First-principles data

Task: estimate the r2SCAN result for laurite (ruthenium disulfide).
Answer: volume of the conventional unit cell (12 atoms) 178.5 Å³

Q: What does r2SCAN give for ordered Hg₀.₅Zn₀.₅Se (space group Pmn2₁, No. 31)?
A: The unit-cell volume (8 atoms) is 206.8 Å³.

Task: estimate the OFR2 result for BaZr2As2 (space group I4/mmm).
Answer: unit-cell volume (Z = 2) 258.3 Å³

Task: estimate the MS0 result for Y₂S₂Te (space group Immm, No. 71).
Answer: unit cell volume 305.8 Å³ and number of atoms in the cell 10